We ran r²SCAN on NaCuTe (P63/mmc) and found that its formation energy per atom is -0.6 eV/atom. When SnPtS$_2$Se$_2$ (C2/m) is calculated with LDA, the formation energy per atom is -0.5 eV/atom. We ran PBEsol on HgMg$_3$S$_2$Te$_2$ (R3m) and found that its formation energy per atom is -0.9 eV/atom. When Hg3TeCl4 (Pbca) is calculated with r2SCAN+rVV10, the formation energy per atom is -0.7 eV/atom. When SnSi$_4$C$_2$Ge$_3$ (Imm2) is calculated with rMS-RPBEl, the formation energy per atom is 0.3 eV/atom. When the Ti-Ta-Nb compound Ti$_2$TaNb (P2$_1$/m) (2/2 SL) is calculated with MACE-MPA-0 (machine-learned potential) (remark: doubtful: it relaxed to a cell whose proportions differ from the given one's by over 8%), the formation energy per atom is 0.1 eV/atom. When ScInAlN3 (P3m1) is calculated with LDA, the formation energy per atom is -1.2 eV/atom. We ran r²SCAN on La$_2$AgAl$_6$Si$_4$ (lanthanum silver aluminum silicide) (R$\bar{3}$m) and found that its formation energy per atom is -0.4 eV/atom. When the La-Pt-Bi compound LaPtBi (P6$_3$mc) is calculated with r2SCAN+rVV10, the formation energy per atom is -1.1 eV/atom. We ran PBEsol on TiAu2Cu (P4mm) and found that its formation energy per atom is -0.2 eV/atom. When rock-salt TaN is calculated with r²SCAN, the formation energy per atom is -1.0 eV/atom. Experiment gives TaN (phase not stated) a formation enthalpy of -58.2 kcal/mol (298 K). We ran MACE-MPA-0+D3(BJ) (machine-learned potential) on Au$_2$GeO$_3$ (Cc) and found that its formation energy per atom is -0.7 eV/atom. We ran MS2 on delafossite CoPdO$_2$ (R$\bar{3}$m) and found that its formation energy per atom is -1.2 eV/atom. We ran r²SCAN on Li3Ce2PaS6 (C2/m) and found that its formation energy per atom is -1.9 eV/atom. When InPO4 (C2221) is calculated with N12 (remark: doubtful: it relaxed to a cell whose proportions differ from the given one's by over 8%), the formation energy per atom is -2.0 eV/atom. We ran LDA on the Ir-Pd-Cu-Ga compound IrPdCuGa (F$\bar{4}$3m) and found that its formation energy per atom is -0.3 eV/atom. When Sc5HfN6 (C2/m) is calculated with r²SCAN, the formation energy per atom is -2.2 eV/atom. When the Sc-Rh-Au compound Sc$_3$Rh$_2$Au (P4/mmm) is calculated with r²SCAN, the formation energy per atom is -1.0 eV/atom. We ran LDA on Ti4WRu3 (P4/mmm) (remark: doubtful: it includes the strain energy of another functional's geometry) and found that its formation energy per atom is -0.6 eV/atom. When the La-Ag-In compound La$_2$AgIn (Fm$\bar{3}$m) is calculated with r²SCAN, the formation energy per atom is -0.5 eV/atom. We ran r²SCAN on the Zr-Ir-Cu compound Zr$_2$IrCu (P2$_1$/m) and found that its formation energy per atom is -0.6 eV/atom. We ran PBEsol on CdZn$_4$Se$_5$ (cadmium zinc selenide) (R3m) and found that its formation energy per atom is -0.6 eV/atom. We ran r2SCAN+rVV10 on Y$_2$MnTe$_7$ (yttrium manganese telluride) (Cmcm) and found that its formation energy per atom is -1.0 eV/atom. We ran r²SCAN on the Li-Nb-Os-Sn compound LiNbOsSn (F$\bar{4}$3m) and found that its formation energy per atom is -0.4 eV/atom.